Calculations on KPbBiBr6 (P-31c) with HSE yield a theoretical min. direct gap of 3.77 eV, a theoretical fundamental gap including spin–orbit effects of 2.90 eV and a theoretical spin-orbit-corrected direct band-gap energy of 2.90 eV. Calculations on Fr<sub>2</sub>KCmF<sub>6</sub> (I4/m) with HSE yield a theoretical min. direct gap of 5.65 eV and a theoretical fundamental gap including spin–orbit effects of 4.87 eV. With r2SCAN+U, we obtain for NiP<sub>2</sub>O<sub>7</sub> (C2) a theoretical min. direct gap of 0.42 eV. With r²SCAN, we obtain for GaHfSbO<sub>6</sub> (P4<sub>2</sub>nm) a theoretical min. direct gap of 3.22 eV and a theoretical fundamental gap including spin–orbit effects of 3.22 eV. Calculations on In<sub>2</sub>(CN<sub>2</sub>)<sub>3</sub> (R-3c) with HSE yield a theoretical min. direct gap of 3.38 eV, a theoretical fundamental gap including spin–orbit effects of 3.38 eV, a density ρ of 3.73 g/cm3 and an energy above the convex hull of competing phases of 77 meV per atom. With GW (G₀W₀@HSE06), we obtain for BeSnSb2 (I-42d) a theoretical min. direct gap of 0.99 eV, a renormalisation factor Z at the valence-band maximum of 0.79 and a QP weight at the CBM of 0.79. With HSE, we obtain for CsNaAsH (P3m1) a theoretical min. direct gap of 1.87 eV and a theoretical fundamental gap including spin–orbit effects of 1.62 eV. Calculations on HfSnO<sub>4</sub> (P2<sub>1</sub>2<sub>1</sub>2) with r2SCAN+rVV10 yield a theoretical min. direct gap of 3.87 eV. With HSE, we obtain for C<sub>2</sub>H<sub>7</sub>NO<sub>2</sub>S (P2<sub>1</sub>/c) a theoretical min. direct gap of 7.41 eV and a theoretical fundamental gap including spin–orbit effects of 7.32 eV. Calculations on Na2MgBr2Cl2 (Pbam) with HSE yield a theoretical min. direct gap of 5.39 eV. Calculations on sulfuric acid monohydrate (P2<sub>1</sub>2<sub>1</sub>2<sub>1</sub>) with HSE yield a theoretical min. direct gap of 8.02 eV and a theoretical fundamental gap including spin–orbit effects of 7.98 eV. With HSE, we obtain for SrZn3(CO3)4 (R32) a theoretical min. direct gap of 6.14 eV and a theoretical fundamental gap including spin–orbit effects of 5.97 eV. With r²SCAN, we obtain for Na2Re3S6 (C2/c) a theoretical min. direct gap of 1.69 eV and a theoretical fundamental gap including spin–orbit effects of 1.65 eV. With HSE, we obtain for K<sub>5</sub>Sc<sub>3</sub>F<sub>14</sub> (P4/mnc) a theoretical min. direct gap of 8.94 eV. With HSE, we obtain for IrSiTe (Pbca) a theoretical min. direct gap of 1.05 eV and a theoretical fundamental gap including spin–orbit effects of 0.96 eV. With HSE, we obtain for C<sub>5</sub>H<sub>7</sub>N<sub>3</sub>O<sub>4</sub> (P-1) a theoretical min. direct gap of 4.47 eV and a theoretical fundamental gap including spin–orbit effects of 4.45 eV. With HSE, we obtain for U2CmO6 (Cc) a theoretical min. direct gap of 1.70 eV. Calculations on K<sub>3</sub>(CO<sub>3</sub>)F (R-3c) with HSE yield a theoretical min. direct gap of 5.87 eV and a theoretical fundamental gap including spin–orbit effects of 5.87 eV. With HSE, we obtain for Rb<sub>3</sub>Y<sub>3</sub>PtO<sub>8</sub> (R-3m) a theoretical min. direct gap of 3.35 eV, a theoretical fundamental gap including spin–orbit effects of 3.26 eV and a theoretical spin-orbit-corrected direct band-gap energy of 3.26 eV. Calculations on K<sub>2</sub>AgGa<sub>3</sub>F<sub>12</sub> (R-3m) with r²SCAN yield a theoretical min. direct gap of 3.47 eV. With HSE, we obtain for CeAc2N3 (Cmc21) a theoretical min. direct gap of 1.18 eV. With r2SCAN+rVV10, we obtain for La<sub>4</sub>OsBr<sub>4</sub> (C2/c) a theoretical min. direct gap of 0.46 eV and a theoretical fundamental gap including spin–orbit effects of 0.36 eV. With HSE, we obtain for KSr<sub>2</sub>YBr<sub>8</sub> (P2/m) a theoretical min. direct gap of 5.38 eV and a theoretical fundamental gap including spin–orbit effects of 5.25 eV. Calculations on Fr<sub>3</sub>GeF<sub>7</sub> (P4/mbm) with r²SCAN yield a theoretical min. direct gap of 5.17 eV, a theoretical fundamental gap including spin–orbit effects of 5.10 eV and a theoretical spin-orbit-corrected direct band-gap energy of 5.10 eV.